Simulation summary

Sr₂AlO₃F (P4/nmm) | AFQMC on the volume (with the RPA's size correction) | bulk modulus K calculated with AFQMC: 114 GPa | AFQMC atomic volume: 13.13 Å³/atom | volume correction ΔV/V from AFQMC: 0.3 %